Calculated properties

Sc2ZrAu2 in P4/mbm, no. 127
functional: r2SCAN meta-GGA
volume per atom: 20.6 Å³ per atom

LaMgSi3 in Cmcm, no. 63
functional: r2SCAN meta-GGA
volume per atom: 20.6 Å³ per atom

Mg6TiO8 in Fm-3m, no. 225, -0.75% axial strain in the [001] direction
functional: MS1
volume per atom: 10.0 Å³ per atom

MnPd8 in I4/mmm, no. 139, -1% (110) biaxial strain
functional: r2SCAN meta-GGA
volume per atom: 14.8 Å³ per atom